Calculated properties

Calculations on Al3In2As5 in Imm2 with DFT (PBEsol) yield a CBM effective mass of 0.07 m_0.

With r²SCAN, without spin-orbit coupling, we obtain for Sr6YAl(BO3)6 in R-3 a CBM effective mass of 0.54 m_0.

Calculations on Na₂SnF₆ in P3̄1m with MS-B86bl yield a CBM effective mass of 0.73 m_0.

With DFT (r2SCAN), we obtain for ordered Sr₀.₅Ca₀.₅Sn₂Se₃ in C2/m (remark: doubtful) a CBM effective mass of 0.18 m_0.